DFT results

Task: estimate the hybrid DFT (HSE06) result for Cu4Mg4ScCa (P-1).
Answer: unit-cell volume (Z = 1) 203.8 Å³

Q: What does SevenNet-0 (machine-learned potential) give for Al4PtNi (P4/mmm)?
A: The unit-cell volume is 97.99 Å³ and the number of formula units Z is 1.

Q: What does DFT-PBE give for PbVH8 (Amm2) (remark: not the ground state)?
A: The unit-cell volume (20 atoms) is 189.0 Å³ and the volume per atom is 9.450 Å³.

Q: What does PET-OMat-S+D3(BJ) (machine-learned potential) give for Bi3As5Te6 (Pm)?
A: The unit-cell volume (14 atoms) is 399.0 Å³.

Q: What does TM give for PtCoCd2N (P4/mmm)?
A: The unit-cell volume is 74.60 Å³ and the number of formula units Z is 1.

Task: estimate the DFT (r2SCAN) result for AlHg5Ag4 (P4/mmm).
Answer: unit-cell volume 198.2 Å³, number of atoms in the cell 10 and volume per atom 19.82 Å³

Q: What does DFT (r2SCAN) give for IrCo2Hf5 (I4/mcm)?
A: The unit-cell volume is 572.5 Å³ and the number of formula units Z is 4.

Q: What does r2SCAN0 give for WHf7O16 (Fm-3m)?
A: The unit-cell volume is 1014 Å³ and the number of formula units Z is 4.

Q: What does PET-OMat-S (machine-learned potential) give for InAlPAs (Pm)?
A: The unit-cell volume (8 atoms) is 198.5 Å³ and the volume per atom is 24.82 Å³.

Task: estimate the DFT (r2SCAN) result for Ca7MgC16 (Fmmm).
Answer: unit-cell volume 1605 Å³ and number of formula units Z 4

Q: What does DFT (r2SCAN) give for CdLiRbSeS (C222_1)?
A: The unit-cell volume (Z = 4) is 516.5 Å³.

Task: estimate the SevenNet-l3i5 (machine-learned potential) result for NiPt3Ge2Si2 (Pm).
Answer: unit-cell volume (8 atoms) 122.7 Å³